DFT results

At the DFT (r2SCAN) level, Sn (P2₁/m, no. 11) shows a unit-cell volume (10 atoms) of 365.2 Å³.
At the DFT (r2SCAN) level, Mn₂NiGe (I4̄m2, no. 119) shows a unit-cell volume (Z = 2) of 103.3 Å³.
According to DFT (r2SCAN), CdZnSeTe (R3m, no. 160) has a unit-cell volume (hexagonal axes) of 341.9 Å³, a number of formula units Z of 3 and a volume per atom of 28.49 Å³.
According to r2SCAN+rVV10, TiOF (P4/mmm, no. 123) has a unit-cell volume (3 atoms) of 31.89 Å³.
According to rMS-RPBEl, Mg₃La (Pm3̄m, no. 221) has a unit-cell volume of 114.7 Å³ and a number of formula units Z of 1.
At the DFT (r2SCAN) level, NaSe (R3m, no. 160) shows a unit-cell volume (hexagonal axes, 12 atoms) of 306.4 Å³.
At the DFT (r2SCAN) level, CsGd2Ru6Si4As2 (I4/mmm) shows a unit-cell volume of 582.9 Å³, a number of atoms in the cell of 30 and a volume per atom of 19.43 Å³.
At the DFT (r2SCAN) level, cubic pyrochlore Cd₂Nb₂O₇ shows a unit-cell volume (88 atoms) of 1121 Å³.
At the DFT (r2SCAN) level, MgSi₂O₅ (Pbcn, no. 60) shows a unit-cell volume (32 atoms) of 380.2 Å³.
According to DFT-PBE, Mn5Pd14 (C2/m) has a unit-cell volume (38 atoms) of 592.0 Å³.
According to DFT-PBEsol, VRuPtAu (Pmmm, no. 47) has a unit-cell volume (4 atoms) of 57.83 Å³.
At the DFT (LDA) level, Sn₅Ge₄Pb₃ (Cm, no. 8) shows a unit-cell volume of 720.3 Å³ and a number of atoms in the cell of 24.
At the EAM (force field) level, Cu₄ZrPd₃ (Im3̄m, no. 229) shows a unit-cell volume (16 atoms) of 228.2 Å³.
At the DFT (r2SCAN) level, SrRh6Sb4 (P-6m2) shows a unit-cell volume of 202.7 Å³, a number of formula units Z of 1 and a volume per atom of 18.43 Å³.
At the DFT (r2SCAN) level, Y₂NiZn (Fm3̄m, no. 225) shows a unit-cell volume of 332.6 Å³ and a number of atoms in the cell of 16.
At the HSE06+D3 level, CrO₂Cl₂ (P2₁, no. 4) shows a unit-cell volume of 230.9 Å³ and a number of formula units Z of 2.
According to r2SCANh, ZnAlAsS (R3m, no. 160) has a unit-cell volume (hexagonal axes) of 254.9 Å³ and a number of atoms in the cell of 12.
At the DFT (r2SCAN) level, YbNiAl (P-62m) shows a unit-cell volume (Z = 3) of 157.5 Å³.
At the PET-OMat-S+D3(BJ) (machine-learned potential) level, InGa₂AlSe₆ (C2/c, no. 15) (remark: doubtful: a label or description may not fit the structure that was computed) shows a unit-cell volume of 947.9 Å³ and a number of atoms in the cell of 40.
According to AM05, LaYCoNiSe₆ (R3, no. 146) has a unit-cell volume (hexagonal axes) of 594.7 Å³ and a number of atoms in the cell of 30.
At the PET-OMAD-S+D3(BJ) (machine-learned potential) level, cubic SrTiO₃ (Pm3̄m, no. 221) shows a unit-cell volume of 57.65 Å³ and a number of formula units Z of 1.
According to rSCAN, NiAs-type NiTe has a unit-cell volume of 72.89 Å³, a number of atoms in the cell of 4 and a volume per atom of 18.22 Å³.
At the r2SCAN+U level, Mg₄Co₅Te₃O₁₈ (C2/c, no. 15) shows a unit-cell volume (Z = 4) of 1356 Å³ and a volume per atom of 11.30 Å³.
According to DFT (r2SCAN), NaLaS₂ (Fd3̄m, no. 227) has a unit-cell volume of 1652 Å³ and a number of atoms in the cell of 64.